Calculated properties

According to r2SCAN+rVV10, ZrI3 (space group P63/mcm) has a unit cell volume of 302.6 Å³, a number of atoms in the cell of 8 and a volume per atom of 37.82 Å³.
According to r2SCAN, CdLa2B10O19 (space group C2, #5) has a volume of the unit cell of 659.2 Å³ and a number of formula units Z of 2.